Calculated properties

Compound, Symmetry, System, Functional, Remark, Zero-phonon transition energy for electron capture by the q = 0 defect [eV], E_rel (e⁻ capture at q = 0) [eV], Mean phonon energy ħω for electron capture at q = 0 [meV], Lower limit on the Huang–Rhys factor for electron capture by a center of charge 0, Classical energy barrier to non-radiative electron capture by the defect in charge state 0 [eV], Peak photon energy emitted if electron capture by the 0 charge state is radiative [eV]
BaAlNbO5, No. 15, barium-site potassium, r2SCAN with HSE06 band edges, further charges may be stable, 3.30, 1.45, 52, 27.6, 0.59, 1.85